First-principles data

| compound | symmetry | case | functional | remark | result |
|---|---|---|---|---|---|
| CN | Pnnm | - | hybrid DFT (HSE06) | - | lowest zone-center optical phonon frequency (negative if imaginary) 298.9 cm-1 |
| InAlP2 | P3m1 | +1.5% (0001) biaxial strain | DFT (r2SCAN) | - | lowest zone-center optical phonon frequency (negative if imaginary) 82.46 cm-1; lattice thermal conductivity at 300 K, averaged over x, y and z 40.49 W/m-K; κL perpendicular to c at 300 K 46.02 W/m-K; lattice thermal conductivity parallel to c (300 K) 29.42 W/m-K; mean κ_lat of the monoisotopic crystal at T = 300 K 40.63 W/m-K |
| L12 NbZn3 | Pm-3m | - | DFT (r2SCAN) | - | lowest zone-center optical phonon frequency (negative if imaginary) 147.9 cm-1 |
| Zn3Al | I4/mmm | - | PET-OMat-S (machine-learned potential) | - | lowest zone-center optical phonon frequency (negative if imaginary) 103.3 cm-1 |
| SmMn2Ga2 | I4/mmm | - | SevenNet-0 (machine-learned potential) | not the ground state | lowest zone-center optical phonon frequency (negative if imaginary) 96.93 cm-1 |
| Mo6GeSi2 | P-62m | - | PET-OMat-S (machine-learned potential) | - | lowest zone-center optical phonon frequency (negative if imaginary) 63.43 cm-1 |
| W4Se5STe2 | P1 | - | MACE-MPA-0+D3(BJ) (machine-learned potential) | - | lowest zone-center optical phonon frequency (negative if imaginary) 46.93 cm-1 |
| 2H-tin disulfide | P-3m1 | +1.5% [0001]/[11-20] shear strain | HSE06+D3 | - | lowest zone-center optical phonon frequency (negative if imaginary) 205.7 cm-1 |
| Ca2Pd3Sn2 | R3m | - | PET-OMAD-S (machine-learned potential) | - | lowest zone-center optical phonon frequency (negative if imaginary) 68.06 cm-1 |
| Mg2GeO4 | Fd-3m | +3% uniaxial strain along [001], other dimensions held | BLYP | - | lowest zone-center optical phonon frequency (negative if imaginary) 175.1 cm-1 |
| CuPt2Zn | I-4m2 | - | hybrid DFT (HSE06) | - | lowest zone-center optical phonon frequency (negative if imaginary) 104.1 cm-1 |
| YPdP | P63/mmc | on the lattice of LaPdP | PET-OMat-S (machine-learned potential) | - | lowest zone-center optical phonon frequency (negative if imaginary) 68.32 cm-1 |
| Ti4S5Te3 | P3m1 | - | r2SCAN+D3(BJ) | - | lowest zone-center optical phonon frequency (negative if imaginary) 16.19 cm-1 |
| Rb2MgZnF6 | Fm-3m | - | PET-MAD-S 1.6 (machine-learned potential) | - | lowest zone-center optical phonon frequency (negative if imaginary) 115.9 cm-1; lattice thermal conductivity at 300 K, averaged over x, y and z 3.847 W/m-K; mean κ_lat of the monoisotopic crystal at T = 300 K 3.874 W/m-K |
| MgV3O8 | C2/m | - | SevenNet-0 (machine-learned potential) | - | lowest zone-center optical phonon frequency (negative if imaginary) -117.7 cm-1 |
| In2NiCu | P4/mmm | - | PET-OMat-S (machine-learned potential) | - | lowest zone-center optical phonon frequency (negative if imaginary) 88.46 cm-1 |